Calculations on LaAgMoWO8 (I-4) with PET-OMAD-S (machine-learned potential) yield a single-crystal elastic constant C44 of 18.38 GPa, a highest zone-center phonon frequency of the computed cell of 892.6 cm-1, a mixing enthalpy with respect to I-4 LaAgMo2O8 and I-4 LaAgW2O8 of -0.364 meV per atom, a Poisson's ratio ν_H in the Hill approximation of 0.384, a v_L (polycrystal) of 3.941 km s⁻¹ and a transverse acoustic velocity v_T in polycrystalline form of 1.708 km s⁻¹.
With PET-OMat-S (machine-learned potential), we obtain for Hf5Ti2N3 (R-3m) a single-crystal elastic constant C44 of 68.90 GPa, a Poisson's ratio ν_H in the Hill approximation of 0.260, a v_L (polycrystal) of 4.880 km s⁻¹, a transverse acoustic velocity v_T in polycrystalline form of 2.780 km s⁻¹ and a Debye temperature from elastic wave velocities of 369.7 K.
With SevenNet-l3i5 (machine-learned potential), we obtain for Ag4Pt2GaGe (P-6m2) a single-crystal elastic constant C44 of 26.33 GPa, a Poisson's ratio ν_H in the Hill approximation of 0.398, a v_L (polycrystal) of 3.516 km s⁻¹, a transverse acoustic velocity v_T in polycrystalline form of 1.448 km s⁻¹ and a Debye temperature from elastic wave velocities of 186.3 K.
Calculations on CuW8 (I4/mmm) with EAM (force field) yield a single-crystal elastic constant C44 of 146.7 GPa, a Poisson's ratio ν_H in the Hill approximation of 0.276, a v_L (polycrystal) of 5.004 km s⁻¹, a transverse acoustic velocity v_T in polycrystalline form of 2.785 km s⁻¹ and a Debye temperature from elastic wave velocities of 369.2 K.